First-principles data

r²SCAN+rVV10 gives Rb2Sc2As2O in I4/mmm, tetragonal a field gradient Vzz (Rb) of 0.56 ×10²¹ V/m², a field gradient's asymmetry (Rb) of 0.00, a quadrupole coupling size (Rb) of 1.82 MHz, a highest NQR line (Rb) of 0.908 MHz, a field gradient Vzz (Sc) of 2.54 ×10²¹ V/m² and a field gradient's asymmetry (Sc) of 0.88.